C8H11Cl2N3O4 (No. 2) / r2SCAN+rVV10 / energy separation between the two highest valence bands: 0.07 eV
Hf2PdCu3Al2 (No. 156) / r²SCAN / calculated Eg^SOC: 0.00 eV
Ni3P(110) [I-4] grown on BaZrO3(100) [Pm-3m] / r2SCAN+rVV10 / shortest interatomic distance across the interface: 2.03 Å / interface dipole: 1.66 eV
ScRuNiZn (No. 47) / optPBE-vdW / DOS within ~0.2 eV of EF: 0.508 states/eV per atom / mean Fermi speed: 4.096 10⁵ m/s
Cs3RbPo2 (P-4m2) / r2SCAN+rVV10 / atomic volume: 60 Å³/atom
LaZn3Ti4O12 (No. 204) / r2SCAN+U / d(log moment)/d(log volume): 0.59 / bulk modulus of elasticity: 218 GPa
PdAgAuSe (No. 38), 1/1 SL / r²SCAN / DOS within ~0.4 eV of EF: 0.270 states/eV per atom
MoCoNi2 (No. 63) / r²SCAN / d(log moment)/d(log volume): 4.44 / bulk modulus of elasticity: 228 GPa
SrMg2AuSi (I4mm) / r²SCAN / unscreened Drude plasma frequency ħω_p: 4.67 eV / minimum unscreened plasma energy over polarizations: 3.89 eV / lowest plasmon energy: 11.51 eV / opaque-surface solar absorptance α_sol: 46 % / luminous transmittance of a 10 nm thick film: 21 % / width of the energy range where the principal components of Re ε differ in sign: 0.00 eV
Pb2O(OH)I (No. 12) / r2SCAN+rVV10 / bulk modulus of elasticity: 12.3 GPa
BaAgBiSe3 (No. 11) / r2SCAN+rVV10 / n(Ag 4d) per atom summed over filled states: 9.9 / centre of gravity of the occupied Ag 4d states with respect to the top of the valence band: -3.67 eV / n(Ba 5p) per atom summed over filled states: 6.0 / centre of gravity of the occupied Ba 5p states with respect to the top of the valence band: -12.94 eV / n(Bi 6s) per atom summed over filled states: 2.0 / centre of gravity of the occupied Bi 6s states with respect to the top of the valence band: -10.37 eV
NaPu4Br10 (No. 87) / r2SCAN+rVV10 / magnetisation μ0M: 0.58 T / spin polarization P at the Fermi energy: 100 %
BaSi3 (No. 194) / r²SCAN / reflectivity (450 nm): 46 % / reflectivity (550 nm): 52 % / reflectivity (633 nm): 49 % / reflectivity (650 nm): 50 %
Rb2Zn3O4 (No. 15) / r²SCAN / mean Rb on-site force constant: 55 N/m / mean Zn on-site force constant: 170 N/m / mean O on-site force constant: 154 N/m
CaRu2Ga2C (No. 123) / r²SCAN / worst-axis ρ0λ: 26.7 ×10⁻¹⁶ Ω m²
SrAl2(PO4)2F2 (No. 19) / r²SCAN / ε_inf: 2.55 / ε_ion: 5.37 / real part of the refractive index: 1.60 / double refraction: 0.029 / reflectivity below the band gap: 0.053 / electronic polarizability αe: 13.9 Å³ per formula unit